Calculations on WMoSe3S (P-6m2) with r2SCAN+SOC yield a conduction spin splitting of 18 meV.